At the MS-B86bl level, NbRu3 in I4/mmm shows a N(E) within ~0.2 eV of E_F of 1.029 states/eV per atom and a ⟨v_F⟩ of 4.586 10⁵ m/s.

At the r2SCAN level, SrPbZrVO6 in F-43m shows a N(E) within ~0.2 eV of E_F of 0.342 states/eV per atom, a spin polarization near E_F of 100 % and a highest spin magnetic moment among all atomic sites of 0.978 μ_B.

According to r2SCAN+rVV10, the (0001) surface of MgAg4Al2 in R-3m (6.9 Å film) has a N(E) within ~0.2 eV of E_F of 0.277 states/eV per atom.

At the PBEsol level, tetragonal CdSnSTe in P4/mmm (at 2 GPa) shows a N(E) within ~0.2 eV of E_F of 0.175 states/eV per atom and a ⟨v_F⟩ of 8.007 10⁵ m/s.

According to r2SCAN, orthorhombic W₂CoNi in Pmm2 has a N(E) within ~0.2 eV of E_F of 0.650 states/eV per atom and a ⟨v_F⟩ of 4.086 10⁵ m/s.

According to r2SCAN, Au2CuSb2Sn in R3m (remark: doubtful: it relaxed to a cell whose proportions differ from the given one's by over 8%) has a N(E) within ~0.2 eV of E_F of 0.398 states/eV per atom.

At the vdW-DF3-opt2 level, monoclinic Y₂NiSi₂ in C2/m shows a N(E) within ~0.2 eV of E_F of 0.803 states/eV per atom.

At the PBEsol level, Ti3SbTe6 in R-3 (on the lattice of Ti3VTe6) shows a N(E) within ~0.2 eV of E_F of 0.555 states/eV per atom.

According to WC, trigonal CaLaPd₂As₂ in P3̄m1 (-2.25% (0001) biaxial strain) has a N(E) within ~0.2 eV of E_F of 0.239 states/eV per atom.

At the LDA+SOC level, rhombohedral Co₃Ni in R3̄m (+1.5% (0001) biaxial strain) shows a N(E) within ~0.2 eV of E_F of 1.207 states/eV per atom, a highest spin magnetic moment among all atomic sites of 1.563 μ_B and a highest atom-resolved orbital moment m_L in absolute value of 0.071 μ_B.

According to PBEsol, tetragonal La₂RhPt₃Si₄ in P4̄m2 (remark: doubtful) has a N(E) within ~0.2 eV of E_F of 0.569 states/eV per atom.

At the OFR2 level, orthorhombic RaSr₂RhO₅ in Immm (remark: doubtful: the average over energy may be far from the value at the Fermi level itself, and can even change the other way) shows a N(E) within ~0.2 eV of E_F of 0.511 states/eV per atom.

At the r2SCAN level, tetragonal Zr₂Co₂Au in P4/mbm shows a N(E) within ~0.2 eV of E_F of 0.916 states/eV per atom.

According to BLYP, rhombohedral PdCuSn₆ in R3̄ has a N(E) within ~0.2 eV of E_F of 0.432 states/eV per atom.

According to LDA, tetragonal Mg₂LaPt₂(100) in I4/mmm (4.1-Å-thick slab) (remark: doubtful) has a N(E) within ~0.2 eV of E_F of 0.571 states/eV per atom.

According to TM, bismuth-IV in Cmce has a N(E) within ~0.2 eV of E_F of 0.557 states/eV per atom.

According to r2SCAN, Mg2NbIn in P4/mmm has a N(E) within ~0.2 eV of E_F of 0.358 states/eV per atom, a ⟨v_F⟩ of 4.565 10⁵ m/s, a Drude ħω_p (rms average over x, y and z) of 3.754 eV, an in-plane Drude plasma frequency of 3.849 eV, a Drude plasma energy ħω_p along the c axis of 3.556 eV and a ρ_0λ averaged over transport directions of 21.57 10⁻¹⁶ Ω m².

According to r2SCAN+rVV10, cubic ScNiCuZn in F4̄3m has a N(E) within ~0.2 eV of E_F of 0.539 states/eV per atom and a ⟨v_F⟩ of 5.615 10⁵ m/s.

According to HSE06, monoclinic PdTa₂Te₅Se in Cm has a N(E) within ~0.2 eV of E_F of 0.138 states/eV per atom.

At the vdW-DF-cx level, tetragonal Ti₄Fe in I4/m shows a N(E) within ~0.2 eV of E_F of 1.341 states/eV per atom.

According to optB88-vdW, trigonal TiPt₂S₂Se₄ in P3m1 (at 0.5 GPa) has a N(E) within ~0.2 eV of E_F of 0.243 states/eV per atom.

At the HSE06 level, hexagonal LaHfGe₃ in P6₃/mmc shows a N(E) within ~0.2 eV of E_F of 0.191 states/eV per atom.

According to LDA, orthorhombic Hf₅Ga(010) in Cmmm (13.1-Å-thick slab) has a N(E) within ~0.2 eV of E_F of 1.484 states/eV per atom.

According to HSE06, trigonal Pt₂In₃ in P3̄m1 (under uniaxial strain of -4.5% in the [0001] direction, other dimensions fixed) has a N(E) within ~0.2 eV of E_F of 0.181 states/eV per atom.

At the HSE06 level, orthorhombic Co₄HfZrSi₄ in Cmmm shows a N(E) within ~0.2 eV of E_F of 0.293 states/eV per atom.

At the WC level, hexagonal MgHgSe₂ in P6̄m2 shows a N(E) within ~0.2 eV of E_F of 0.103 states/eV per atom.

At the HSE06 level, monoclinic Fe₆Ga₂Al in C2/m shows a N(E) within ~0.2 eV of E_F of 0.225 states/eV per atom, a spin polarization near E_F of -16.62 % and a highest spin magnetic moment among all atomic sites of 2.919 μ_B.

According to PBEsol, orthorhombic Y₄SiGeSe₂ in Cmmm has a N(E) within ~0.2 eV of E_F of 0.202 states/eV per atom.

At the BEEF-vdW level, tetragonal Ag₃Te₂(001) in P4̄2₁m (10.2-Å-thick slab) shows a N(E) within ~0.2 eV of E_F of 0.622 states/eV per atom.

According to MN15-L, WPd3 in I4/mmm (at 5 GPa) has a N(E) within ~0.2 eV of E_F of 0.627 states/eV per atom and a ⟨v_F⟩ of 4.202 10⁵ m/s.

According to WC, LiIn3 in I4/mmm has a N(E) within ~0.2 eV of E_F of 0.361 states/eV per atom and a ⟨v_F⟩ of 11.49 10⁵ m/s.

According to LDA, tetragonal TiCoAl₂ in P4/mmm has a N(E) within ~0.2 eV of E_F of 0.760 states/eV per atom and a ⟨v_F⟩ of 3.191 10⁵ m/s.